Simulation summary

## Ca2MnN3 (P-1)
DFT-r2SCAN results
square root of the per-axis mean-square displacement (MSD) of Ca at 0 K: 0.049 Å
square root of the per-axis mean-square displacement (MSD) of Mn at 0 K: 0.037 Å
square root of the per-axis mean-square displacement (MSD) of N at 0 K: 0.060 Å

## Y2FeC4 (Ibam)
DFT-r2SCAN results
square root of the per-axis mean-square displacement (MSD) of Y at 0 K: 0.036 Å
square root of the per-axis mean-square displacement (MSD) of Fe at 0 K: 0.038 Å
square root of the per-axis mean-square displacement (MSD) of C at 0 K: 0.055 Å

## copper dithiocyanate (Cu(SCN)2) (P-1)
r2SCAN+rVV10 results
square root of the per-axis mean-square displacement (MSD) of Cu at 0 K: 0.056 Å
square root of the per-axis mean-square displacement (MSD) of C at 0 K: 0.068 Å
square root of the per-axis mean-square displacement (MSD) of N at 0 K: 0.075 Å
square root of the per-axis mean-square displacement (MSD) of S at 0 K: 0.064 Å

## Cs2AuH5 (I4mm)
DFT-r2SCAN results
square root of the per-axis mean-square displacement (MSD) of Cs at 0 K: 0.054 Å
square root of the per-axis mean-square displacement (MSD) of Au at 0 K: 0.045 Å
square root of the per-axis mean-square displacement (MSD) of H at 0 K: 0.160 Å

## ThFeAsN (P4/nmm)
DFT-r2SCAN results
square root of the per-axis mean-square displacement (MSD) of Th at 0 K: 0.028 Å
square root of the per-axis mean-square displacement (MSD) of Fe at 0 K: 0.046 Å
square root of the per-axis mean-square displacement (MSD) of As at 0 K: 0.042 Å
square root of the per-axis mean-square displacement (MSD) of N at 0 K: 0.054 Å

## Ba2CaB6O12 (R-3c)
DFT-r2SCAN results
square root of the per-axis mean-square displacement (MSD) of Ba at 0 K: 0.039 Å
square root of the per-axis mean-square displacement (MSD) of Ca at 0 K: 0.048 Å
square root of the per-axis mean-square displacement (MSD) of B at 0 K: 0.057 Å
square root of the per-axis mean-square displacement (MSD) of O at 0 K: 0.064 Å

## Ac2SiI2 (R-3m)
r2SCAN+rVV10 results
square root of the per-axis mean-square displacement (MSD) of Ac at 0 K: 0.034 Å
square root of the per-axis mean-square displacement (MSD) of Si at 0 K: 0.055 Å
square root of the per-axis mean-square displacement (MSD) of I at 0 K: 0.046 Å